Within r2SCAN with HSE06 band edges, the MoP–H-terminated diamond(001) interface (remark: this method failed its lab check) is found to have an n-type Schottky barrier height of 4.88 eV and a p-type Schottky barrier height of 0.42 eV.
CuScSe2 (space group C2/m) was studied in r2SCAN shifted to the HSE06 gap, where its calculated E$_{onset}$ − E$_{g}$ equals 0.54 eV, its direct absorption edge (α = 10 μm⁻¹) equals 2.30 eV, its direct-transition absorption coefficient α(589 nm) equals 1.2 per μm and its theoretical maximum power conversion efficiency of a 0.5 μm thick solar cell from direct absorption equals 18.2 %.
Within vdW-DF3-opt2, Be$_{2}$SSe (space group P$\bar{4}$m2) is found to have an average volume per atom of 15.7 Å³/atom.
Within r2SCAN shifted to the HSE06 gap, Cs$_{3}$NdMo$_{3}$O$_{12}$ (space group Pnma) is found to have a zero-frequency electronic refractive index of 1.82, an optical permittivity ε$_{opt}$ of 3.33, a n at 589 nm of 1.86, a static electronic birefringence of 0.029, a birefringence value (Δn) at λ = 589 nm of 0.031 and an Abbe number (ν$_{d}$) of 34.
K$_{2}$ZnO$_{2}$ (space group Ibam) was studied in HSE06, where its calculated minimum direct band gap equals 3.71 eV.
Mn$_{2}$Co$_{3}$In (space group Cmmm) was studied in r2SCAN, where its lowest optical-branch frequency at the BZ center (negative for an imaginary mode) equals 79.55 cm⁻¹.
The (011) surface of Sr2NiIrO6 (space group P21/c) was studied in r2SCAN+U, where its surface formation energy equals 1.14 J m-2.
Within HSE06, Cr incorporated on the Ti sublattice in tetragonal PbTiO$_{3}$ (1 of 8 replaced) (remark: doubtful) is found to have a calculated largest spacing between adjacent energy levels near the Fermi level of 1.497 eV.
Within r2SCAN+SOC, the CsTlZn$_{2}$Sb$_{2}$(11$\bar{2}$0) surface (space group P$\bar{3}$m1) (film thickness 9.0 Å) (remark: doubtful: it includes the strain energy of another functional's geometry) is found to have a surface formation energy of 0.36 J m-2.
Within r2SCAN, La3Ag2Sn4 (space group C2/m) (remark: metallic, and in good metals electrons carry most of the heat) is found to have a Pugh's ratio B/G of 1.93, a P-wave velocity V$_{P}$ of 3.86 km s⁻¹, a shear-wave speed c$_{s}$ of 2.14 km s⁻¹, an average sound velocity of 2.38 km s⁻¹, a θ$_{Debye}$ of 234 K and a κ$_{L}$,min of 0.50 W/m·K.
Within HSE06 + spin-orbit coupling, holes in Ca6TiO8 (space group Fm-3m) is found to have a S (300 K, doping 1e+18 cm⁻³) of 706 μV K⁻¹, a S (300 K, doping 1e+19 cm⁻³) of 509 μV K⁻¹, a S (300 K, doping 1e+20 cm⁻³) of 316 μV K⁻¹ and a S (300 K, doping 1e+21 cm⁻³) of 151 μV K⁻¹.
Within r2SCAN+U, KMo(BO$_{3}$)$_{2}$ (space group R$\bar{3}$) is found to have a m* of holes parallel to the (001) plane of 2.2 mₑ.
Within r2SCAN, Pd$_{4}$SbTe (space group Cmc2$_{1}$) is found to have a plasma frequency of 3.27 eV, a r.m.s. Fermi speed of 4.81 ×10⁵ m/s, a ρλ of 23.3 ×10⁻¹⁶ Ω m², a plasma frequency along the direction where it is lowest of 2.10 eV, a largest intraband plasma frequency of 4.27 eV and a resistivity scaling figure of merit ρλ for the best axis of 14.0 ×10⁻¹⁶ Ω m².
Ca2CrVO6 (space group P21/c) was studied in r2SCAN+U, where its m*$_{DOS}$ (electrons) equals 2.3 mₑ, its effective density of states for electrons at room temperature equals 8.6e+19 cm⁻³, its energy offset of the next same-spin conduction band equals 0.17 eV, its m$_{h}$* equals 3.9 mₑ, its density-of-states mass m$_{d}$* for holes equals 5.1 mₑ and its N$_{V}$ (300 K) equals 2.9e+20 cm⁻³.
a film of NbAs(101) on PdSe$_{2}$(001) was studied in r2SCAN+rVV10 (remark: this method failed a lab check: work of separation), where its interface separation energy equals 1.65 J m-2.
ScInS3 (space group Fddd) was studied in r2SCAN+rVV10, where its hydrogenic donor binding energy equals 31.2 meV, its effective Bohr radius of a hydrogenic donor equals 10.4 angstrom and its total (electronic + ionic) dielectric constant ε$_{0}$ for screening of a point charge equals 21.0.
MnGeO2Br (space group P21/m) was studied in r2SCAN+U+rVV10, where its convex hull distance ΔE$_{hull}$ equals 283 meV atom⁻¹ and its mass density equals 4.79 g/cm³.
Mg$_{3}$BiSb (space group P2$_{1}$/m) was studied in r2SCAN+rVV10, where its b-axis hole effective mass equals 0.17 mₑ, its hole effective mass at 5 degrees from the crystallographic a direction equals 0.85 mₑ and its m$_{h}$ at 5° to the (001) plane normal equals 3.2 mₑ.
A Mo-on-Sr antisite defect in Sr$_{3}$MoO$_{6}$ (space group P2$_{1}$/c) (Wyckoff 2a (0, 0, 0), at the chemical potential limit that most favors the defect) was studied in r2SCAN with HSE06 band edges (remark: further charges may be stable), where its formation energy at the VBM for charge state +5 equals -13.71 eV, its formation energy at the VBM for charge state +4 equals -12.53 eV and its formation energy at the VBM for charge state +3 equals -9.57 eV.
Within r2SCAN+U, GaV$_{2}$O$_{4}$ (space group I4$_{1}$/amd) is found to have a largest atomic magnetic moment of 1.82 Bohr magnetons and a magnetization of 0.00 T.
KNa2PS4 (space group I-42m) was studied in r2SCAN+rVV10, where its convex hull distance ΔE$_{hull}$ equals 14 meV atom⁻¹, its cohesive energy E$_{c}$ equals 3.47 eV/atom and its mass density equals 2.08 g/cm³.
IrTeSe2 (space group P1) was studied in r2SCAN, where its shear modulus G equals 27.2 GPa, its E-modulus equals 69.8 GPa, its Poisson ratio (ν) equals 0.28, its mass density equals 8.08 g/cm³, its bulk modulus equals 50.0 GPa and its A$_{U}$ equals 1.7.
Cs$_{2}$HgI$_{2}$F$_{2}$ (space group I4/mmm) was studied in r2SCAN shifted to the HSE06 gap + spin-orbit coupling, where its direct absorption edge (α = 1 μm⁻¹) equals 3.32 eV, its calculated E$_{onset}$ − E$_{g}$ equals 0.39 eV, its direct absorption edge (α = 10 μm⁻¹) equals 4.03 eV, its direct-transition absorption coefficient α(589 nm) equals 0.00 per μm and its theoretical maximum power conversion efficiency of a 0.5 μm thick solar cell from direct absorption equals 2.7 %.
Within r2SCAN, SrTeO4 (space group Pbcn) is found to have a calculated minimum direct band gap of 3.20 eV and a calculated band gap with SOC of 3.19 eV.
GaAlBiSb (space group Cc) was studied in PBEsol, where its v$_{t}$ (polycrystal) equals 2.096 km s⁻¹ and its Debye temperature derived from elastic moduli equals 222.6 K.
Within r2SCAN+U+rVV10, KMgVCl$_{6}$ (space group C2/c) is found to have an E$_{f}$ of -1.89 eV/atom.
Within HSE06, the Ba$_{2}$Ti$_{3}$O$_{8}$(100) surface (space group C2/m) (Ba termination above O, from the bulk band edges) is found to have a surface electron affinity of -0.97 eV.
A random mixed crystal of Ga$_{0.875}$Fe$_{0.125}$P (space group F$\bar{4}$3m) was studied in r2SCAN (remark: HSE06's gap comes out narrower than the semilocal one, so one of them is wrong), where its site-averaged size of the atomic-sphere spin moment on iron equals 3.38 Bohr magnetons.
1L-HfS$_{2}$/1L-ZrNCl was studied in r2SCAN+rVV10, where its E$_{b}$ equals 12.96 meV Å⁻², its interlayer distance equals 3.319 angstrom and its potential step due to the interface dipole equals 0.067 eV.
Within HSE06 + spin-orbit coupling, electrons in CdZnSi2P4 (space group I-4) is found to have a (PF/τ)_max (300 K) of 10 ×10¹⁰ W/(m K² s), a (PF/τ)_max (600 K) of 30 ×10¹⁰ W/(m K² s) and a (PF/τ)_max (900 K) of 58 ×10¹⁰ W/(m K² s).
Within r2SCAN, Cm$_{2}$Ni$_{2}$Cu (space group Immm) is found to have a Cm spin moment magnitude (with SOC) of 6.59 Bohr magnetons.
Within HSE06, a random alloy of Cd0.636Ge0.364Se (space group P63mc) (remark: The cell didn't keep the structure that is given, since its atoms moved up to 2.4 Å from their sites, so its values are those of a distorted form) is found to have a calculated band gap with SOC of 1.38 eV.